Computed values

We ran HSE06 on AgZn₂GaS₄ [I-42m, tetragonal] and found that its largest principal value of the lattice thermal conductivity tensor at 300 K (HSE06, phonon BTE) is 5.93 W/(m·K).

We ran HSE06 on orthorhombic bismuth metasilicate [Cmc2₁, orthorhombic] and found that its largest principal value of the lattice thermal conductivity tensor at 300 K (HSE06, phonon BTE) is 3.08 W/(m·K).